Calculated properties

HfOsSi in P-62m was studied in rev-vdW-DF2, where its formation energy equals -0.81 eV per atom.
tetragonal Nb4 Ni1 P1 in P4/mcc, #124 was studied in r²SCAN+rVV10, where its formation energy equals -0.51 eV per atom.